ZnPd<sub>5</sub>V (space group No. 123)
functional: TPSS
unit cell volume: 106.0 Å³
number of atoms in the cell: 7
volume per atom: 15.14 Å³